DFT results

Within PBEsol+DMFT at 600 K with U = 7 eV and a fixed double counting, paramagnetic, intermetallic ScNi2Pd4 in #65 (u: 7.0, double counting: fixed, bands: pbesol, kelvin: 600) is found to have a calculated paramagnetic-phase band gap from dynamical mean-field theory of 0.0 eV, a DMFT mass enhancement 1/Z of 2.30, a Sommerfeld parameter γ per f.u. in dynamical mean-field theory (DMFT) of 62.3 mJ/(mol K²), a DMFT long-time local moment along one axis in the paramagnetic state, maximum over sites of 0.52 μB and a largest instantaneous local magnetic moment along one axis from DMFT of 1.06 μB.
Within PBEsol+DMFT at 600 K with a fixed double counting, paramagnetic, intermetallic HfTi7 in #187 (double counting: fixed, bands: pbesol, kelvin: 600) is found to have a calculated paramagnetic-phase band gap from dynamical mean-field theory of 0.0 eV, a DMFT mass enhancement 1/Z of 1.19, a Sommerfeld parameter γ per f.u. in dynamical mean-field theory (DMFT) of 21.2 mJ/(mol K²), a DMFT long-time local moment along one axis in the paramagnetic state, maximum over sites of 0.16 μB and a largest instantaneous local magnetic moment along one axis from DMFT of 1.68 μB.
Within PBEsol+DMFT at 600 K with J = 0.69 eV and a fixed double counting, paramagnetic, antiperovskite MgCo3C in Pm-3m (j: 0.69, double counting: fixed, bands: pbesol, kelvin: 600) is found to have a calculated paramagnetic-phase band gap from dynamical mean-field theory of 0.0 eV, a DMFT mass enhancement 1/Z of 1.84, a Sommerfeld parameter γ per f.u. in dynamical mean-field theory (DMFT) of 21.7 mJ/(mol K²), a DMFT long-time local moment along one axis in the paramagnetic state, maximum over sites of 0.32 μB and a largest instantaneous local magnetic moment along one axis from DMFT of 1.40 μB.
Within PBEsol+DMFT at 600 K with a fixed double counting, paramagnetic, the manganese niobium telluride MnNb4Te4 in #83 (double counting: fixed, bands: pbesol, kelvin: 600) is found to have a calculated paramagnetic-phase band gap from dynamical mean-field theory of 0.0 eV, a DMFT mass enhancement 1/Z of 1.53, a Sommerfeld parameter γ per f.u. in dynamical mean-field theory (DMFT) of 28.5 mJ/(mol K²), a DMFT long-time local moment along one axis in the paramagnetic state, maximum over sites of 0.92 μB and a largest instantaneous local magnetic moment along one axis from DMFT of 2.18 μB.